{"formula": "monoclinic Cs2PbBe2Se4", "sg": "C2/m", "xc": "r2SCAN+rVV10", "unit cell volume (18 atoms) [Å³]": 501.3}
{"formula": "trigonal NaAgCdSeS", "sg": "P3m1", "xc": "PBEsol", "unit cell volume [Å³]": 222.8, "number of atoms in the cell": 10}